First-principles data

- wolframite-type ScNbO4, (110) slab: DFT (r2SCAN) surface energy per unit area 1.24 J m⁻²
- Li5MgIn2 (space group R-3m, No. 166), (0001) slab: DFT (r2SCAN) surface energy per unit area 0.64 J m⁻²
- GdFeNi4 (space group Cmmm), (221) surface: DFT (r2SCAN) surface energy per unit area 2.08 J m⁻²
- y-Y2Si2O7, (010) slab, outermost layer half a plane of Y, subsurface 2 O: DFT (r2SCAN) surface energy per unit area 1.51 J m⁻²